First-principles data

1. Sc2ZrIr3 (space group #123): r²SCAN incompressibility 179 GPa